At the r2SCAN level, BaVAsO6 in No. 149 (remark: has imaginary modes) shows an electronic permittivity of 4.38, a refractive index of 2.09, a birefringence of 0.354, a reflectance below the gap of 0.125, an electronic polarisability of 15.6 Å³ per formula unit and a highest polar longitudinal frequency of 720 cm-1.
At the r2SCAN+rVV10 and HSE06 level, MnPt3O8 in No. 166 shows an electronic permittivity of 6.65, an ionic permittivity of 3.83, a refractive index of 2.58, a birefringence of 1.144, a reflectance below the gap of 0.195 and an electronic polarisability of 21.5 Å³ per formula unit.
At the HSE06 level, Nd4N2Se3 in C2/c shows an electronic permittivity of 6.71, a refractive index of 2.59, a birefringence of 0.065, a reflectance below the gap of 0.196 and an electronic polarisability of 34.0 Å³ per formula unit.
According to r2SCAN and r2SCAN+rVV10, HfP2O6F2 in P-3m1 has an electronic permittivity of 2.64, an ionic permittivity of 4.06, a refractive index of 1.62, a birefringence of 0.126, a reflectance below the gap of 0.057 and an electronic polarisability of 12.3 Å³ per formula unit.